Calculated properties

crystal	space group	case	theory	remark	result
rhodonite (MnSiO3)	-	temp. 600 K	r2SCAN+U	-	single-grain lattice thermal conductivity κl (a axis, 100 nm grain) 1.3 W/(m K); phonon thermal conductivity in the b direction inside one 100 nm grain 1.4 W/(m K); c-axis lattice thermal conductivity of a single 100 nm grain 1.7 W/(m K)
Y3CuGeS7	P63	Mn_Cu	r2SCAN with HSE06 band edges	further charges may be stable	number of unpaired electrons (q = +3) 3; number of unpaired electrons (q = +2) 4; number of unpaired electrons (q = +1) 5; number of unpaired electrons (q = -3) 5
Ag2MgGeSe4	I-4	-	r2SCAN+rVV10	-	main component Vzz of the EFG tensor at Mg -0.195 ×10²¹ V/m²; asymmetry parameter η of the Mg EFG tensor 0.00; unsigned quadrupole coupling constant (QCC) of Mg 0.936 MHz; highest nuclear quadrupole resonance frequency of magnesium 0.281 MHz; main component Vzz of the EFG tensor at Ge -0.079 ×10²¹ V/m²; asymmetry parameter η of the Ge EFG tensor 0.00
CaZnSi	P63/mmc	electrons	HSE06 with spin–orbit coupling	-	largest ratio of power factor to scattering time at 300 K 18 ×10¹⁰ W/(m K² s); largest ratio of power factor to scattering time at 600 K 58 ×10¹⁰ W/(m K² s); largest ratio of power factor to scattering time at 900 K 83 ×10¹⁰ W/(m K² s)
KMnTe2	I-4m2	-	PET-OMat-S (machine-learned potential)	-	frequency of the lowest Γ-point optical mode (negative values denote imaginary frequencies) 45.82 cm-1
Ca11Al14O32	C2	Va_O, Wyckoff position 4c at (0.22, 0.3, 0.63)	r2SCAN with HSE06 band edges	further charges may be stable	zero-phonon line for hole capture in charge state +1 2.46 eV; relaxation energy E_rel (hole capture, initial charge +1) 2.45 eV; average phonon energy ⟨ħω⟩ for hole trapping at a defect of charge +1 46 meV; classical nonradiative hole-trapping barrier (defect charge +1 before capture) 0.00 eV
AgCuZrS3	Cmcm	-	PET-OMAD-S (machine-learned potential)	-	average volume per atom 17.6 Å^3/atom
CaNiZnSi2	I-4m2	-	r2SCAN	-	average DOS within approximately ±0.2 eV of the Fermi level 0.367 states/eV per atom
Mn2Ir4InAl	P4/mmm	-	TASK	-	magnetization M 1.07 μB per atom
Y2Pd3Zn5	C2/c	-	r2SCAN	-	heat of formation -0.60 eV per atom
4H-ZnS	-	Zn_i, in the growth limit that most favours this defect	r2SCAN with HSE06 band edges	further charges may be stable	formation energy in the +2 charge state with the Fermi level at the valence band maximum -1.25 eV; formation energy in the +1 charge state with the Fermi level at the valence band maximum 1.01 eV; formation energy in the 0 charge state with the Fermi level at the valence band maximum 3.40 eV
Pd3P2S8	P-3m1	Se on S's site, site 6i at 0.18 0.82 0.19, in the growth that favours it most	r2SCAN+rVV10 with HSE06 band edges	-	formation energy in the 0 charge state with the Fermi level at the valence band maximum 0.04 eV
MnV4Se8	F-43m	(110) surface, ending in Se (out of VSe) over half a plane of Se, V (out of VSe) and MnV2Se4, from the bulk band edges	r2SCAN	-	surface electron affinity χ 5.00 eV
InAlO3	C2/m	-	HSE06	-	electronic dielectric constant 3.29; lowest Γ-point optical vibrational wavenumber 83 cm-1; highest zone-centre phonon wavenumber with the longitudinal-optical (LO) correction 910 cm-1
Ba5Si2N6	P212121	-	HSE06	-	computed minimum direct band gap 2.51 eV; computed energy gap including spin-orbit interaction 2.47 eV
Bi2W2O9	Pbcn	O_i	r2SCAN with HSE06 band edges	further charges may be stable	zero-phonon line for hole capture in charge state -2 2.02 eV; relaxation energy E_rel (hole capture, initial charge -2) 1.13 eV; average phonon energy ⟨ħω⟩ for hole trapping at a defect of charge -2 47 meV; lower-bound Huang-Rhys factor for capture of a hole by the defect with charge -2 24.0; classical nonradiative hole-trapping barrier (defect charge -2 before capture) 0.18 eV; PL band maximum ħω_max for radiative capture of a VBM hole in charge state -2 0.89 eV
Ba3MgGe2	Ibam	-	r2SCAN	-	elastic stiffness C44 13.5 GPa; elastic stiffness C55 19.9 GPa; elastic stiffness C66 20.4 GPa
Cu2ScGaO4	P-3m1	H_i	HSE06	-	(+1/0) CTL above the VBM 0.77 eV; donor ionization energy (+1/0) 1.75 eV; acceptor ionization energy (0/−1) 2.17 eV; (0/−1) CTL below the CBM 0.36 eV
RbAg2YCl6	R3	-	r2SCAN+rVV10 shifted to the HSE06 gap	-	direct absorption edge (α = 1 μm⁻¹) 4.83 eV; computed onset–gap separation (E_onset − E_gap) 0.90 eV; direct absorption edge (α = 10 μm⁻¹) 5.02 eV; coefficient of direct absorption for 589 nm light 0.00 per μm; photovoltaic efficiency limit of a 0.5 μm film from direct optical transitions 0.0 %
Zr3Mo2C2N3	R3m	at 5 GPa	LDA	-	average DOS within approximately ±0.2 eV of the Fermi level 0.447 states/eV per atom
CoVO4	P2/c	-	r2SCAN+U	-	density 5.33 g/cm^3; E_compound − E_competing phases 72 meV atom⁻¹
Zr4S4Se3Te	P3m1	-	r2SCAN+D3(BJ)	-	average DOS within approximately ±0.4 eV of the Fermi level 0.217 states/eV per atom
MoMn2P12	C2/c	temp. 600 K	r2SCAN	-	lattice thermal conductivity 13 W/(m K); kL (no isotope scattering) 14 W/(m K); κ_lat (grain size 100 nm) 9.0 W/(m K); thermal diffusivity α (lattice only) 5.0 mm²/s; heat capacity at constant volume (Cv) 2.70 MJ/(m³ K); heat-capacity-weighted anharmonic phonon linewidth as a percentage of frequency 0.56
Ag8MoSb7S8	P1	-	r2SCAN+rVV10	-	compression modulus 34 GPa